Simulation summary

1. LiAuAl2 in Fm-3m: G0W0@r2SCAN excited-electron lifetime at 2 eV from one-shot GW 8.1 fs, electron inelastic mean free path λ at 2 eV in the G0W0 approximation 8.0 nm, electron inelastic mean free path λ at 5 eV in the G0W0 approximation 2.6 nm, G0W0 hole lifetime at 2 eV 13.3 fs, hole IMFP at 2 eV (G0W0) 15.8 nm
2. Sc2GeS in No. 166: G0W0@r2SCAN excited-electron lifetime at 2 eV from one-shot GW 9.2 fs, electron inelastic mean free path λ at 2 eV in the G0W0 approximation 3.6 nm, electron inelastic mean free path λ at 5 eV in the G0W0 approximation 0.8 nm, G0W0 hole lifetime at 2 eV 3.9 fs, hole IMFP at 2 eV (G0W0) 1.3 nm